Simulation summary

TlMnSbI$_{6}$ (#149) was studied in r²SCAN+U+rVV10, where its distance between the nearest manganese and iodine atoms equals 2.92 angstrom, its distance between the nearest antimony and iodine atoms equals 3.02 angstrom and its distance between the nearest thallium and iodine atoms equals 3.41 angstrom.